Calculated properties

- tetragonal titanium(II) hydride: r2SCAN meta-GGA highest Γ-point phonon frequency without LO–TO splitting 1411 cm-1, lowest optical phonon frequency 1086 cm-1, frequency ω for in-phase motion of hydrogen and its periodic copies 1226 cm-1
- HfO₂ (hafnium(IV) oxide) (P4₂/nmc): DFT (PBE) (remark: doubtful) Δn (ne − no) -0.119
- RaTa2N4 (I4/mmm): r2SCAN meta-GGA density ρ 8.69 g/cm³, cohesion energy 6.42 eV atom⁻¹
- NaNbN₂ (R3̄m): r2SCAN meta-GGA density ρ 5.02 g/cm³, cohesion energy 5.26 eV atom⁻¹
- AcTaO₄ (Cmc2₁), spin-restricted: r2SCAN meta-GGA volume per atom 14.2 Å^3/atom
- ordered Sn₀.₁₂₅Ge₀.₁₂₅Si₀.₇₅ (P4̄2m), In on the Sn site, substitution level 1/4: SevenNet-0 (machine-learned potential) substitutional energy 0.42 eV
- Zr₄In₅N₃ (P3̄m1): r2SCAN meta-GGA density ρ 7.40 g/cm³, cohesion energy 5.13 eV atom⁻¹, N(EF) 0.31 per eV per atom
- Ba₂Cu₂S (R3̄m): r2SCAN meta-GGA enthalpy of formation -0.91 eV atom⁻¹
- CsCl₅ (I4/mmm): r2SCAN+rVV10 density ρ 2.66 g/cm³, signed distance to the hull of all other phases (positive above) 11 meV atom⁻¹, cohesion energy 2.17 eV atom⁻¹
- Cs₃TbS₃ (C2/m): r2SCAN meta-GGA density ρ 3.77 g/cm³, signed distance to the hull of all other phases (positive above) 37 meV atom⁻¹
- Sr₅In₃ (I4/mcm): r2SCAN+rVV10 enthalpy of formation -0.45 eV atom⁻¹
- Li₃ZrP₂ (P3̄m1): PBEsol with the coupling to phonons linear specific heat coefficient 6.79 mJ/(mol K²)
- Li₃BiO₄ (P4₂/mnm): r2SCAN meta-GGA magnetic moment per atom 0.00 μB per atom
- NiSi2 (Fm-3m): DFT (PBE) lowest zone-center optical phonon frequency (negative if imaginary) 296.6 cm-1
- LiBeSb (P6₃mc): HSEsol computed direct gap Eg^dir 1.67 eV, density ρ 4.65 g/cm³, signed distance to the hull of all other phases (positive above) 14 meV atom⁻¹
- RuIrPtCu (P3m1): DFT (PBEsol) density ρ 16.77 g/cm³, avg. NN distance rNN 2.618 Å, lattice parameter a 2.696 Å, unit cell dimension c 8.684 Å, mean distance d_avg of the 12 nearest atoms from the Pt site 2.714 Å